Simulation summary

DFT-r2SCAN run on Sm3NiAlS7 [P63, #173] finished: E_f = -1.87 eV/atom
DFT-r2SCAN run on Ta2WO3 [P4/mmm, #123] finished: E_f = -1.83 eV/atom
DFT-PBEsol run on CaWAs3 [C2/m, #12] finished: E_f = -0.11 eV/atom
DFT-r2SCAN run on CdHg3Zn4Te8 [P3m1, #156] finished: E_f = -0.40 eV/atom
DFT-r2SCAN run on CaZn2 [P63/mmc, #194] finished: E_f = -0.30 eV/atom [observed: CaZn2 (Imma): formation enthalpy -22.5 kcal/mol (298 K)]
DFT-r2SCAN run on Pb5Se4Te [P-6m2, #187] (remark: doubtful: it includes the strain energy of another functional's geometry) finished: E_f = -0.50 eV/atom
SCAN+rVV10 run on Zr2VMo2 [R-3m, #166] finished: E_f = 0.09 eV/atom
r2SCAN+rVV10 run on Ti2OSe2 [P21/m, #11] finished: E_f = -1.91 eV/atom
r2SCAN+rVV10 run on Na3LiBa4Te4F4 [P-42m, #111] finished: E_f = -2.54 eV/atom
r2SCAN+U run on CuFeAlO4 [C2221] finished: E_f = -1.97 eV/atom
r2SCAN+rVV10 run on La6P3TeS2 [C2/m] finished: E_f = -2.08 eV/atom
r2SCAN+rVV10 run on HfV2WO10 [P4, #75] finished: E_f = -2.70 eV/atom
DFT-r2SCAN run on CaGa2Te4 [I422, #97] finished: E_f = -0.80 eV/atom
r2SCAN0 run on Li2ZrF6 [P-31m, #162] finished: E_f = -3.79 eV/atom
DFT-r2SCAN run on La5AgIn4 [P4/mmm, #123] finished: E_f = -0.56 eV/atom
DFT-r2SCAN run on SrIn2ZrN4 [R3m, #160] finished: E_f = -0.79 eV/atom
DFT-HSE06 run on HfCu6Ga [P4/mmm, #123] (remark: doubtful: it includes the strain energy of another functional's geometry) finished: E_f = 0.01 eV/atom
r2SCAN+D4 run on LaLuAg2Cu2Zn6 [Imm2, #44] finished: E_f = -0.25 eV/atom
DFT (LDA) run on PbMg5Se6 [C2/m] finished: E_f = -1.07 eV/atom
DFT-HSE06 run on Ba2SmSbO6 [Fm-3m, #225] finished: E_f = -2.70 eV/atom
r2SCAN+rVV10 run on LiPaI4 [C2/m, #12] finished: E_f = -1.16 eV/atom
DFT-r2SCAN run on Tb2Ru3Si5 [Ibam] finished: E_f = -0.90 eV/atom
DFT-HSE06 run on La12In20O47Se [P1] finished: E_f = -2.29 eV/atom
DFT-PBEsol run on VCu5 [Cmmm, #65] finished: E_f = 0.15 eV/atom